First-principles data

[r²SCANh] Mg4Ti5NbO16 (P1, #1): max. atomic moment = 0.52 μB, saturation magnetization = 0.00 T, energy of the lowest non-ferromagnetic order relative to the ferromagnetic state = -2 meV per magnetic atom
[DFT-r2SCAN] Ti6SnBi (Amm2, #38): largest sphere-integrated spin magnetic moment = 0.84 μB
[HSE06+SOC] Ge7Si25 (P1, #1), negative charge carriers (e⁻): S at carrier concentration 1e+18 cm⁻³ and T = 300 K = -515 uV/K, S at carrier concentration 1e+19 cm⁻³ and T = 300 K = -318 uV/K, S at carrier concentration 1e+20 cm⁻³ and T = 300 K = -132 uV/K, S at carrier concentration 1e+21 cm⁻³ and T = 300 K = -32 uV/K
[r²SCAN+U] Rb2NaNiF6 (I4/mmm, #139): E_form = -2.67 eV atom⁻¹
[r²SCAN+rVV10] orthorhombic ScSi(111) on hexagonal CdSe(11-20): shortest interfacial contact distance = 2.58 Å, interfacial dipole = -0.46 eV
[HSE06+SOC] BaCaAs2O7 (P-1, #2), negative charge carriers (e⁻): peak thermoelectric power factor per relaxation time at 300 K = 2.8 ×10¹⁰ W/(m K² s), peak thermoelectric power factor per relaxation time at 600 K = 7.8 ×10¹⁰ W/(m K² s), peak thermoelectric power factor per relaxation time at 900 K = 14 ×10¹⁰ W/(m K² s)
[r²SCAN+rVV10] Ba3PtS2 (Immm): compression modulus = 45 GPa
[HSE06+SOC] ZrS2 (zirconium disulphide) (R-3m, #166): intrinsic a-axis conductivity normalised by the relaxation time τ at 900 K = 0.00076 ×10¹⁸ per Ω m s, c-axis electrical conductivity per relaxation time σ/τ of the undoped material at 900 K = 0.00068 ×10¹⁸ per Ω m s
[DFT-HSE06] Y6Au5Sn (Cmmm, #65) (remark: doubtful: it includes the strain energy of another functional's geometry): E_form = -0.88 eV atom⁻¹
[DFT-r2SCAN] PtAu2Zn8 (C2/m, #12): perceptual lightness L* = 87, CIE a* = 3, CIELAB yellow-blue coordinate b* = 11, metric chroma C*_ab = 11
[DFT-r2SCAN] Ti3Nb3Pt2 (R32, #155): EFG tensor eigenvalue V_zz for Ti = 1.78 ×10²¹ V/m², EFG asymmetry (Ti) = 0.10, Ti quadrupolar coupling constant C_Q (absolute value) = 10.6 MHz, frequency of the uppermost Ti NQR line = 2.28 MHz, EFG tensor eigenvalue V_zz for Nb = 12.2 ×10²¹ V/m², EFG asymmetry (Nb) = 0.03
[DFT-r2SCAN] SrCu9Ga4 (I4/mcm, #140): width of the hyperbolic region = 0.00 eV, average interband dielectric loss factor ε″ over the 800–2500 nm band = 48